Formula	Space group	Functional	Result
La2Ru2Zn2C	C2/m	r²SCAN	unit cell volume 268.9 Å³; number of formula units Z 2
cotunnite-type calcium dihydride	Pnma	PBEsol	unit cell volume 137.0 Å³; number of formula units Z 4
Sc2TaNbO8	C2	r²SCAN	unit cell volume 263.6 Å³; number of formula units Z 2; volume per atom 10.98 Å³
Sc2MnS4Cl2	I4/mmm	LDA	unit cell volume 475.8 Å³; number of formula units Z 2
platinous sulfide	P4_2/m	r²SCAN	unit cell volume 275.2 Å³; number of atoms in the cell 16
AcSnGe	Cmcm	r²SCAN	unit cell volume 360.1 Å³; number of atoms in the cell 12
Al5GaP5As	P1	HSE06	unit cell volume (Z = 1) 250.6 Å³
La4GeS3	I4/mmm	r2SCAN+rVV10	unit cell volume (Z = 2) 426.2 Å³; volume per atom 26.64 Å³
OsC3O3F2	P3_1	r²SCAN	unit cell volume 542.4 Å³; number of atoms in the cell 27; volume per atom 20.09 Å³
CsKAuBi	Ama2	PBEsol	unit cell volume 620.1 Å³; number of atoms in the cell 16
CaZn2Sb2	P-3m1	PET-MAD-S 1.6 (machine-learned potential)	unit cell volume 127.3 Å³; number of formula units Z 1
ordered Sn0.125Si0.875	Amm2	GFN1-xTB (tight binding)	unit cell volume 367.5 Å³; number of atoms in the cell 16
PoSe2	C2/m	PET-MAD-S 1.6+D3(BJ) (machine-learned potential)	unit cell volume 175.4 Å³; number of atoms in the cell 6
Zn4S3Te	Cm	Stillinger-Weber (force field)	unit cell volume 355.1 Å³; number of formula units Z 2; volume per atom 22.20 Å³
Fe2Ni3Pt	C2/m	r²SCAN	unit cell volume (24 atoms) 286.8 Å³
Sc4GaN5	C2/m	PBEsol	unit cell volume 216.7 Å³; number of formula units Z 2